Simulation summary

Crystal; Space group; Case; Theory; Remark; Result
T2-MgAl₂C₂; -; C monovacancy (VC); r2SCAN with HSE06 band edges; -; emission linewidth at 300 K for hole capture by the +1 charge state 0.43 eV
orthorhombic Y₃TaO₇; C222₁, #20; N-on-O substitution (NO), Wyckoff position 4b at (0, 0.43, 0.25); r2SCAN with HSE06 band edges; -; 300 K emission peak width (FWHM) for capture of a CBM electron by the 0 charge state 0.70 eV
o-HfO₂; Pca2₁, #29; La-on-Hf substitution (LaHf); r2SCAN with HSE06 band edges; -; 300 K emission peak width (FWHM) for capture of a CBM electron by the 0 charge state 0.68 eV
scheelite-type ScVO₄; -; Cl-on-O substitution (Cl_O); r2SCAN with HSE06 band edges; further charges may be stable; emission linewidth at 300 K for hole capture by the 0 charge state 0.60 eV
Sr2MgWO6; I4/m; N on O's site, site 4e at 0 0 0.26; r2SCAN with HSE06 band edges; further charges may be stable; 300 K emission peak width (FWHM) for capture of a CBM electron by the 0 charge state 0.75 eV
monoclinic CaBi₂O₄; C2/m, #12; Bi self-interstitial (Biᵢ); r2SCAN with HSE06 band edges; further charges may be stable; emission linewidth at 300 K for hole capture by the -1 charge state 0.45 eV
orthorhombic Ba₂OSe; Pmn2₁, #31; Se monovacancy (VSe); r2SCAN+rVV10 with HSE06 band edges; further charges may be stable; emission linewidth at 300 K for hole capture by the +1 charge state 0.42 eV
beta-Ge₃N₄; P6₃/m, #176; P-on-N substitution (PN), 6h site at (0.33, 0.3, 0.25); r2SCAN with HSE06 band edges; -; 300 K emission peak width (FWHM) for capture of a CBM electron by the +1 charge state 0.58 eV
orthorhombic Mg₂OSe; Pmmn, #59; N-on-O substitution (NO); r2SCAN with HSE06 band edges; -; 300 K emission peak width (FWHM) for capture of a CBM electron by the 0 charge state 0.53 eV
trigonal Sr₃Ga₃SbSi₂O₁₄; P321, #150; W-on-Sb substitution (WSb); r2SCAN with HSE06 band edges; -; emission linewidth at 300 K for hole capture by the 0 charge state 0.74 eV
zircon-type ScAsO4; I41/amd; F on O's site; r2SCAN with HSE06 band edges; -; emission linewidth at 300 K for hole capture by the -1 charge state 0.74 eV
tetragonal Mg₂TiO₄; -; Li-on-Mg substitution (LiMg), 4c (0.25, 0.25, 0.38); r2SCAN with HSE06 band edges; -; 300 K emission peak width (FWHM) for capture of a CBM electron by the 0 charge state 0.79 eV